DFT results

Formula & Symmetry & System & Theory & Remark & Result \\
\hline
C$_{12}$H$_8$CuN$_2$O$_4$ & Cc & - & r2SCAN+rVV10 & - & shear modulus 9.0 GPa; Young's modulus 23.7 GPa; Poisson's ratio 0.32; density 1.56 g/cm³; bulk modulus −V(∂P/∂V) 9.7 GPa; elastic anisotropy (universal index) 10 \\
ZrFe$_2$Pd$_8$ & C2/m & - & r2SCAN meta-GGA & - & EFG V$_{zz}$ (Zr) -1.09 ×10²¹ V/m²; Zr quadrupolar asymmetry parameter η$_Q$ 0.65; modulus of the zirconium nuclear quadrupole coupling e²Qq/h 4.62 MHz; highest-frequency Zr NQR line 1.29 MHz; EFG V$_{zz}$ (Fe) 1.37 ×10²¹ V/m²; Fe quadrupolar asymmetry parameter η$_Q$ 0.21 \\
Er$_3$Co$_2$Zn & P4/mmm & - & PET-OMat-S (machine-learned potential) & - & stiffness matrix element C44 35.49 GPa; Poisson's ratio (Voigt–Reuss–Hill average) 0.304; longitudinal sound velocity v$_l$ (polycrystalline) 3.467 km s⁻¹; polycrystalline shear wave velocity 1.839 km s⁻¹; elastic Debye temperature θ$_D$ 227.9 K \\
HfSiO4 & I41/amd & F on O's site next to P on Si's site & r2SCAN meta-GGA & - & minimum computed energy of the pair at 3.3 Å relative to the pair at its shortest separation (total charge +2) -0.92 eV; minimum computed energy of the pair at 3.53 Å relative to the pair at its shortest separation (total charge +2) -0.95 eV; minimum computed energy of the pair at 3.99 Å relative to the pair at its shortest separation (total charge +2) -0.87 eV; minimum computed energy of the pair at 4.34 Å relative to the pair at its shortest separation (total charge +2) -0.98 eV \\
CaY2Co4Ga2 & C2/m & - & r2SCAN meta-GGA & - & C44 57.1 GPa; C55 20.0 GPa; C66 25.5 GPa; C15 -9.2 GPa; C25 7.4 GPa; C35 14.9 GPa \\
SmMnB$_4$ & Pbam & - & r2SCAN meta-GGA & - & C44 176 GPa; C55 177 GPa; C66 203 GPa \\
K$_3$YBi$_2$Te$_6$ & C2/m & - & r2SCAN + SOC & - & bandgap (r2SCAN, SOC included) 1.31 eV \\
Fe2NiPd & P4/mmm & (001) surface, ending in 2 Fe over NiPd & r2SCAN meta-GGA & - & electron work function 4.55 eV \\
Ca2Gd2O5 & P63/mmc & - & r2SCAN meta-GGA & - & net magnetization 0.00 μB per atom \\
Sr$_2$ZnCoO$_4$ & P3$_1$21 & - & HSE06 hybrid DFT & - & net magnetization 0.00 μB per atom \\
WMoB$_2$ & Pmc2$_1$ & - & r2SCAN meta-GGA & - & N(E$_F$) including spin-orbit coupling 0.46 per eV per atom \\
NbInF3 & Pm-3m & - & DFT-LDA & - & ΔE$_f$ -1.85 eV atom⁻¹ \\
amorphous Zr$_{0.47}$Al$_{0.29}$Ta$_{0.24}$O$_{1.98}$ & - & - & r2SCAN+rVV10 & a learned potential made the glass & constant-volume specific heat (harmonic approximation, 500 K) 0.515 J g⁻¹ K⁻¹; constant-volume specific heat (harmonic approximation, 600 K) 0.535 J g⁻¹ K⁻¹ \\
PbRuTeO$_6$ & P312 & at 5 gigapascals & DFT (PBEsol) & - & largest on-site spin moment 1.142 μ_B \\
La$_2$MgPt$_6$B & R-3m & - & r2SCAN meta-GGA & - & EFG V$_{zz}$ (La) 5.39 ×10²¹ V/m²; La quadrupolar asymmetry parameter η$_Q$ 0.00; modulus of the lanthanum nuclear quadrupole coupling e²Qq/h 26.8 MHz; highest-frequency La NQR line 5.75 MHz; EFG V$_{zz}$ (Mg) -3.86 ×10²¹ V/m²; Mg quadrupolar asymmetry parameter η$_Q$ 0.00 \\
YTaON2 & P1 & - & r2SCAN meta-GGA & - & nearest-neighbour Ta–N distance 1.91 Å; nearest-neighbour Ta–O distance 2.10 Å; nearest-neighbour Y–O distance 2.23 Å; nearest-neighbour Y–N distance 2.33 Å \\